Q: What does r²SCAN give for K$_{3}$Ho(PO$_{4}$)$_{2}$ in No. 11?
A: The electron mass (along b) is 0.54 m_e, the electron mass (at 13° from the normal to the bc plane) is 0.60 m_e and the electron mass (at 13° from c) is 0.62 m_e.